Simulation summary

According to r²SCAN+rVV10, Y₈InSb₃Te₄ (R-3m) has a field gradient Vzz (Sb) of 1.85 ×10²¹ V/m², a field gradient's asymmetry (Sb) of 0.72, a quadrupole coupling size (Sb) of 24.3 MHz and a highest NQR line (Sb) of 6.74 MHz.

At the MACE-MPA-0 (machine-learned potential) level, Ti2NP (R3m) shows an elastic constant C44 of 151.2 GPa, a Poisson's ratio (Hill average) of 0.276, a longitudinal speed of sound in a polycrystal of 8.678 km/s, a transverse speed of sound in a polycrystal of 4.826 km/s and an elastic Debye temperature of 696.7 K.

At the r²SCAN+rVV10 level, cubic KMgF₃(100) with a δ-NbN(100) overlayer shows a shortest distance across of 2.29 Å and an interface dipole of 0.564 eV.

At the r²SCAN+rVV10 level, tetragonal ZrH₂(112) with a tetragonal Mo₅Si₃(110) overlayer shows a work of separation of 2.71 J/m², a shortest distance across of 1.98 Å and a contact potential of 1.44 eV.